- intermetallic Sr3Ir2Zn3 (Cmcm): DFT (r2SCAN) iridium 5d occupation number per atom 8.8, normalized first moment of the occupied Ir 5d projected density of states about EF -1.98 eV, zinc 3d occupation number per atom 10, normalized first moment of the occupied Zn 3d projected density of states about EF -7.19 eV
- Ba7Te5Se (Cmcm): r2SCAN+rVV10 magnetization 0.021 T, P(EF) -4 %
- GdScO3 (Pnma), -1% uniaxial strain along [001]: MACE-MPA-0 (machine-learned potential) lowest optical-branch frequency at the BZ center (negative for an imaginary mode) 78.67 cm^-1
- Cu2GeSe3 (Cc), at 300 K: DFT (r2SCAN) lattice thermal conductivity along the a axis within a single 100 nm grain 2.2 W/mK, lattice thermal conductivity along the b axis within a single 100 nm grain 2.0 W/mK, κL ∥ c (within one 100 nm grain) 2.1 W/mK
- Y2Cu2Ge3 (Cmcm): DFT (r2SCAN) volume 18.2 Å3/atom
- hafnium oxide HfO2 (Pbca), holes: r2SCAN + spin-orbit coupling highest power factor normalised by the relaxation time at 300 K 14 ×10¹⁰ W/(m K² s), highest power factor normalised by the relaxation time at 600 K 25 ×10¹⁰ W/(m K² s), highest power factor normalised by the relaxation time at 900 K 34 ×10¹⁰ W/(m K² s)
- intermetallic Sc6NbAl5 (Immm): DFT (r2SCAN) shear elastic modulus 48.0 GPa, modulus of elasticity 121 GPa, Poisson's coefficient ν 0.26, crystal density 3.51 g/cc, B 85.2 GPa, AU 2.7
- Ti–O glass (33.3 at.% Ti and 66.7 at.% O): r2SCAN+rVV10 (remark: a learned potential made the glass) density ρ 3.85 g/cc
- thallium protactinium uranium sulfide Tl3PaU3S8 (R-3m): r2SCAN+rVV10 local magnetic moment on Pa 0.97 μ_B, local magnetic moment on U 2.51 μ_B
- hafnium molybdenum oxide HfMoO4 (P-4m2): r2SCAN+U calculated energy gap 2.67 eV
- Ba6In5N (R-3c), neutral In vacancy, site 12c at 0 0 0.19, In-rich: DFT (r2SCAN) formation energy before relaxation 1.56 eV
- BaCaB4F16 (C2/m): N12-SX (remark: doubtful) hole effective mass (harmonic mean over directions) 4.519 m_0
- intermetallic NbMo3Co3 (P-6m2): hybrid DFT (HSE06) average DOS within approximately ±0.2 eV of the Fermi level 0.597 states/eV per atom
- CaB2O4 (Pbcn): DFT (r2SCAN) Fröhlich α (electrons) 2.56, binding energy of the electron polaron 176 meV, polaronic electron mass 0.89 m_0, Fröhlich coupling constant α for holes 5.84, average longitudinal optical (LO) phonon energy 66 meV
- intermetallic Sc3Pd2Al (P4/mmm): DFT (r2SCAN) ε2^inter(0.5 eV) 51, ε2^inter(0.75 eV) 43, ε2^inter(1 eV) 26, ε2^inter(1.25 eV) 19, ε2^inter(1.5 eV) 17, ε2^inter(2 eV) 13
- copper vanadium selenide CuV2Se4 (Fd-3m): DFT (r2SCAN) principal component of the electric field gradient at the copper site -0.43 ×10²¹ V/m², EFG asymmetry parameter η at the Cu site 0.00, abs(CQ) for Cu 2.29 MHz, Cu NQR frequency ν_NQR (highest line) 1.14 MHz, principal component of the electric field gradient at the vanadium site -3.45 ×10²¹ V/m², EFG asymmetry parameter η at the V site 0.26